formula, space group, theory, result
Y2PdAs2, P63mc, r2SCAN, bulk elastic modulus 94 GPa
Au2PbSiSe4, "I222, orthorhombic", LAK, E_form -0.4 eV/atom
C17H16OS, "P-1, triclinic", r2SCAN+rVV10, elastic modulus c24 -1.2 GPa; elastic modulus c25 0.9 GPa; elastic modulus c26 -1.1 GPa; elastic modulus c34 3.7 GPa; elastic modulus c35 -2.3 GPa; elastic modulus c36 -0.6 GPa
ZnNi2Y6, "Immm, orthorhombic", r2SCAN, "number of electrons in occupied 4d states per Y atom 2.2; yttrium 4d band centre (filled states only, Fermi level at zero) -1.41 eV; number of electrons in occupied 3d states per Ni atom 8.9; nickel 3d band centre (filled states only, Fermi level at zero) -2.07 eV; number of electrons in occupied 3d states per Zn atom 9.9; zinc 3d band centre (filled states only, Fermi level at zero) -6.94 eV"